Rb2LiTaO4 (space group I-4, no. 82) | r2SCAN+rVV10 | calculated gap's slope with the logarithm of the volume: -4.84 eV | gap's slope with pressure: 114.2 meV per GPa | calculated least direct gap's slope with the logarithm of the volume: -4.84 eV
Ba4Mo9S22 (space group P-1, no. 2) | r2SCAN+rVV10 | calculated gap's slope with the logarithm of the volume: -4.25 eV | gap's slope with pressure: 107.1 meV per GPa | calculated least direct gap's slope with the logarithm of the volume: -4.25 eV
Bi2Se3 (space group Immm, no. 71) | r2SCAN+rVV10 | calculated gap's slope with the logarithm of the volume: 3.13 eV | gap's slope with pressure: -119.2 meV per GPa | calculated least direct gap's slope with the logarithm of the volume: 3.13 eV